With DFT (r2SCAN), we obtain for EuKNaNbO5 [P4/nmm] (T = 300 K) a phonon frequency below which 50% of the heat is carried for a grain size of 100 nm of 63 1/cm and a phonon frequency below which 90% of the heat is carried for a grain size of 100 nm of 344 1/cm.
Calculations on Ba2BeP2 [Ibam] (T = 300 K) with r2SCAN+rVV10 yield a phonon frequency below which 50% of the heat is carried for a grain size of 100 nm of 52 1/cm and a phonon frequency below which 90% of the heat is carried for a grain size of 100 nm of 182 1/cm.
Calculations on NdO2Rb [R-3m] (T = 300 K) with DFT (r2SCAN) yield a phonon frequency below which 50% of the heat is carried for a grain size of 100 nm of 90 1/cm and a phonon frequency below which 90% of the heat is carried for a grain size of 100 nm of 180 1/cm.
With DFT (r2SCAN), we obtain for Ca3LaP3 [P213] (T = 600 K) a phonon frequency below which 50% of the heat is carried for a grain size of 100 nm of 54 1/cm and a phonon frequency below which 90% of the heat is carried for a grain size of 100 nm of 199 1/cm.
With DFT (r2SCAN), we obtain for BaAl2O4 (barium aluminate) [Ama2] (T = 300 K) a phonon frequency below which 50% of the heat is carried for a grain size of 100 nm of 231 1/cm and a phonon frequency below which 90% of the heat is carried for a grain size of 100 nm of 559 1/cm.
With r2SCAN+rVV10, we obtain for BiSeTe [C2/m] (T = 600 K) a phonon frequency below which 50% of the heat is carried for a grain size of 100 nm of 28 1/cm and a phonon frequency below which 90% of the heat is carried for a grain size of 100 nm of 68 1/cm.
With DFT (r2SCAN), we obtain for Lu2O3 (lutetium oxide) [R-3c] (T = 300 K) a phonon frequency below which 50% of the heat is carried for a grain size of 100 nm of 78 1/cm and a phonon frequency below which 90% of the heat is carried for a grain size of 100 nm of 165 1/cm.
With DFT (r2SCAN), we obtain for Ba2MoN5Ta [Cmc21] (T = 600 K) a phonon frequency below which 50% of the heat is carried for a grain size of 100 nm of 74 1/cm and a phonon frequency below which 90% of the heat is carried for a grain size of 100 nm of 459 1/cm.
With r2SCAN+U, we obtain for CoInO6Sr3 [R-3c] (T = 600 K) a phonon frequency below which 50% of the heat is carried for a grain size of 100 nm of 81 1/cm and a phonon frequency below which 90% of the heat is carried for a grain size of 100 nm of 216 1/cm.
Calculations on F6NiPb [R-3] (T = 300 K) with r2SCAN+U yield a phonon frequency below which 50% of the heat is carried for a grain size of 100 nm of 54 1/cm and a phonon frequency below which 90% of the heat is carried for a grain size of 100 nm of 133 1/cm.
Calculations on S4SrY2 [Pnma] (T = 300 K) with DFT (r2SCAN) yield a phonon frequency below which 50% of the heat is carried for a grain size of 100 nm of 65 1/cm and a phonon frequency below which 90% of the heat is carried for a grain size of 100 nm of 160 1/cm.
With r2SCAN+rVV10, we obtain for InSbS [Cm] (at 600 K) a phonon frequency below which 50% of the heat is carried for a grain size of 100 nm of 40 1/cm and a phonon frequency below which 90% of the heat is carried for a grain size of 100 nm of 80 1/cm.